hexagonal CaGaRh₃Sn [P-6m2, #187] | r2SCAN | colour CIELAB (L*): 84 | colour CIELAB (a*): 0.00 | colour CIELAB (b*): 11 | colour CIELAB (C*): 11
tetragonal Si₂Th [I4₁/amd, #141] | r2SCAN | electrons per atom (filled shells, Th 6d): 2.8 | band centre from the Fermi level (filled shells, Th 6d): -3.13 eV | electrons per atom (filled shells, Th 5f): 0.6 | band centre from the Fermi level (filled shells, Th 5f): -1.42 eV | electrons per atom (filled shells, Si 3p): 2.7 | band centre from the Fermi level (filled shells, Si 3p): -4.03 eV
YCoNiB2 [I-4m2] | r2SCAN | plasma frequency: 4.51 eV | rms Fermi velocity: 4.60 ×10⁵ m/s | resistivity times mean free path: 12.5 ×10⁻¹⁶ Ω m² | lowest plasma frequency: 4.19 eV | highest plasma frequency: 5.09 eV | resistivity times mean free path along best axis: 11.0 ×10⁻¹⁶ Ω m²
tetragonal O₄SnSr₂ [P4₂/ncm, #138], electron carriers | HSE06 with spin–orbit coupling | highest power factor over relaxation time (300 K): 2.6 ×10¹⁰ W/(m K² s) | highest power factor over relaxation time (600 K): 7.3 ×10¹⁰ W/(m K² s) | highest power factor over relaxation time (900 K): 13 ×10¹⁰ W/(m K² s)